Computed values

compound; symmetry; experiment; method; E_hull [meV/atom]; cohesive energy per atom [eV per atom]; DOS at EF [per eV per atom]; bare electronic specific heat coefficient γ [mJ/(mol K²)]; density [g/cc]
GeP; P-3m1; GeP (tetragonal high-pressure phase (distorted NaCl), quenched, I4mm): density 4.9 g/cm³ (X-ray density); r²SCAN+rVV10; 22; 3.80; 0.03; 0.12; 3.94